First-principles data

According to rev-vdW-DF2, tetragonal OSeZr (P4/nmm) has a cell volume V of 90.70 Å³ and a number of atoms in the cell of 6.
According to PBE, tetragonal BaS₆SnTi₂ (P4/mmm) has a unit cell volume of 219.9 Å³ and a number of formula units Z of 1.
At the r2SCAN+rVV10 level, tetragonal BaGe₂P₂ (P4₂mc) shows a volume of the conventional unit cell of 493.8 Å³, a number of atoms in the cell of 20 and a volume per atom of 24.69 Å³.
According to r2SCAN, monoclinic O₈Pa₂Te (C2/m) has a unit-cell volume (22 atoms) of 284.0 Å³.
According to PBEsol, tetragonal CFe₄SnZr₂ (P4/mmm) has a unit cell volume (Z = 1) of 103.0 Å³.
According to PBEsol, tetragonal Ag₂CaCuF₈ (I-4) has a conventional cell volume (Z = 2) of 302.7 Å³ and a volume per atom of 12.61 Å³.
At the PBEsol level, tetragonal CsCuN₂Zr (P-4m2) shows a cell volume (5 atoms) of 96.84 Å³ and a volume per atom of 19.37 Å³.
According to r2SCAN+rVV10, monoclinic GaLaSe₂ (Pm) has a cell volume (4 atoms) of 98.36 Å³.
At the r2SCAN+rVV10 level, monoclinic CsFO₂Se (P2₁/m) shows a cell volume (10 atoms) of 218.4 Å³.
According to GFN1-xTB (tight binding), SnGe3Si6 (I-4m2) has a volume of the conventional unit cell of 470.3 Å³ and a number of formula units Z of 2.
At the HSE06 level, NaLiZn4In2Te8 (P-4) shows a conventional cell volume of 512.2 Å³, a number of formula units Z of 1 and a volume per atom of 32.01 Å³.
At the PBEsol level, orthorhombic As₂Be₂O₇ (Cmmm) shows a cell volume (Z = 2) of 208.8 Å³.
According to optB88-vdW, hexagonal BCoHf (P-62m) has a unit-cell volume (9 atoms) of 106.4 Å³ and a volume per atom of 11.83 Å³.
According to CHGNet 0.3.0 (machine-learned potential), orthorhombic O₁₀Ti₅V (Amm2) has a unit-cell volume (Z = 2) of 380.2 Å³.
At the r2SCAN+rVV10 level, monoclinic Cs₄Sb₂Se₅ (Cm) shows a unit cell volume (22 atoms) of 928.8 Å³.
According to PBE, hexagonal ZnO (zinc oxide) (P6₃mc) has a unit cell volume of 98.62 Å³ and a number of formula units Z of 4.